Y3Pt2Ni [P4/mmm, tetragonal]
functional: SevenNet-0 (machine-learned potential)
elastic tensor component C44: 22.11 GPa
Poisson's ratio νH in the Hill approximation: 0.388

Y2CuAl [Fm-3m]
functional: PBEsol
elastic tensor component C44: 44.21 GPa
Poisson's ratio νH in the Hill approximation: 0.300
longitudinal wave speed cL in a polycrystal: 4.711 km/s
vt (polycrystal): 2.519 km/s
Debye temperature from elastic constants: 299.3 K